First-principles data

At the r2SCAN+rVV10 level, Pt$_2$B (0001) on a MgCN$_2$ (11$\bar{2}$0) substrate (remark: this method failed a lab check: work of separation) shows a W$_{sep}$ of 1.20 J/m².
According to r2SCAN+U+rVV10, rhombohedral titanium niobium oxide TiNb$_3$O$_6$ in R$\bar{3}$ has a volume per atom of 13.0 Å³ per atom.
According to HSE06, LaRh2Si2P in I4/mmm has a min. optical phonon freq. at Γ (imag. as negative) of -73.68 cm^-1.
At the r2SCAN+rVV10 with HSE06 band edges level, the Bi$_2$GeTe$_4$ (0001)/Bi$_2$O$_2$Se (103) heterojunction shows an E$_v$(Bi$_2$GeTe$_4$) - E$_v$(Bi$_2$O$_2$Se) of 0.28 eV.